DFT results

With r2SCAN, we obtain for a neutral Si vacancy in CoNiSi4 (P4/mmm) (Si-rich) a formation energy before relaxation of 2.32 eV and a ΔM_net of 0.0 μB.
Calculations on a neutral oxygen monovacancy in perovskite CaIrO3 (4c site (0.46, 0.25, 0.61), under O-rich conditions) with r2SCAN yield a formation energy before relaxation of 3.93 eV and a ΔM_net of 0.1 μB.
With r2SCAN, we obtain for a neutral O vacancy in CaZrGeO5 (P-1) (site 2i at 0.28 0.37 0.6, O-rich) a formation energy before relaxation of 5.03 eV and a ΔM_net of 0.0 μB.
With r2SCAN, we obtain for a neutral Ga vacancy in Mn4GaAl (P-1) (Ga-rich) a formation energy before relaxation of 1.99 eV and a ΔM_net of 1 μB.